Calculated properties

Ag4ZnF7 [C2/m] | r2SCAN | computed energy band gap 0.00 eV
Mg2ScNb3N6 [C2/m] | HSE06 | computed energy band gap 0.00 eV
CsScO2 [P63/mmc] | PBEsol | computed energy band gap 2.38 eV
Na3TaSe4 [I-42m], constrained to the Na3TaS4 lattice | SCAN0 | computed energy band gap 4.10 eV
Fe3Mo5N8 [C2/m] | HSE06 | computed energy band gap 0.00 eV
MgCaAuAg [F-43m] | r2SCAN | computed energy band gap 0.00 eV
SrMgCd2Zn2 [P-3m1] | HSE03 | computed energy band gap 0.00 eV
Ba2Sc2O5 [P4/mmm] | r2SCAN | computed energy band gap 1.91 eV
La12InSi5 [Immm] | r2SCAN | computed energy band gap 0.00 eV
HfZrTiS6 [Cm], uniaxially strained by +2.4% along [010], zero transverse strain | HSE06+D3(BJ) | computed energy band gap 1.36 eV
MgZnO2 [P4/mmm] | HSE12s | computed energy band gap 4.11 eV; vs experiment: Mg0.5Zn0.5O (alloy): band gap = 4.5 eV (film)
YBa2Au3O6 [P4/mmm] | r2SCAN | computed energy band gap 0.00 eV
MgPb3SnSe5 [R3m], constrained to the MgPb3SnS5 lattice | rev-vdW-DF2 | computed energy band gap 0.00 eV
GeBiSbSe4, sheet | HSE06@PBE | computed energy band gap 1.04 eV
Tb6OsO12 [R-3] | HSE06 (remark: 4f levels left out) | computed energy band gap 1.38 eV
CaSiF6·2H2O [P21/c] | HSE06 | computed energy band gap 8.95 eV
Mn3CoIr12 [P4/mmm] | r2SCAN | computed energy band gap 0.00 eV
Ba2SmInTe5 [Cmc21] | PBEsol (remark: 4f levels left out) | computed energy band gap 0.58 eV
Sr2PdAl4Si3 [P-4m2] | r2SCAN | computed energy band gap 0.00 eV
KAsSe2 [Cc], using the r2SCAN-rVV10 relaxed structure | QSGW with the vertex | computed energy band gap 3.05 eV
CdSnZn2Te4 [I-4], under biaxial strain of +1.5% in the (001) plane, other dimensions fixed | HSE06 | computed energy band gap 0.91 eV
Al2Si4O10(O2) [P-1] | r2SCAN+rVV10 | computed energy band gap 3.86 eV
Ag7Al3(110) slab [Pmm2], d_slab = 4.7 Å | HSE06 | computed energy band gap 0.00 eV
Cu2ZnSnSeS3 [Cm] | PBEsol | computed energy band gap 0.00 eV